At the r2SCAN with HSE06 band edges level, CuLa3GeS7 [P6_3, hexagonal] shows a p-type Fermi-level pinning energy relative to the valence band maximum of 0.00 eV and an n-type pinning energy below the conduction band minimum of 0.55 eV.
According to r2SCAN with HSE06 band edges, Mg2GaPN4 [Pmn21] has a p-type Fermi-level pinning energy relative to the valence band maximum of 1.30 eV and an n-type pinning energy below the conduction band minimum of 1.42 eV.
According to r2SCAN with HSE06 band edges, CaSrNF [R3m, rhombohedral] has a p-type Fermi-level pinning energy relative to the valence band maximum of 0.99 eV and an n-type pinning energy below the conduction band minimum of 0.81 eV.
According to r2SCAN with HSE06 band edges, Sn5W8O22 [P63/m] (remark: only lower bounds) has a p-type Fermi-level pinning energy relative to the valence band maximum of 0.62 eV and an n-type pinning energy below the conduction band minimum of 0.19 eV.
According to r2SCAN with HSE06 band edges, orthorhombic CaGeO3 perovskite has a p-type Fermi-level pinning energy relative to the valence band maximum of 1.07 eV and an n-type pinning energy below the conduction band minimum of -0.23 eV.
According to r2SCAN with HSE06 band edges, CaB2C2 [I4/mcm, tetragonal] has a p-type Fermi-level pinning energy relative to the valence band maximum of -0.20 eV and an n-type pinning energy below the conduction band minimum of -1.95 eV.
At the r2SCAN with HSE06 band edges level, fluorite CeO2 (remark: only lower bounds) shows a p-type Fermi-level pinning energy relative to the valence band maximum of 1.55 eV and an n-type pinning energy below the conduction band minimum of -0.86 eV.
According to r2SCAN with HSE06 band edges, GaGeO3 [P-31m] has a p-type Fermi-level pinning energy relative to the valence band maximum of 2.20 eV.